{"formula": "SrLaAuTe2Se", "sg": "Cmcm", "xc": "r2SCAN+rVV10", "elastic constant (C44) [GPa]": 20.0, "elastic constant (C55) [GPa]": 22.6, "elastic constant (C66) [GPa]": 29.2}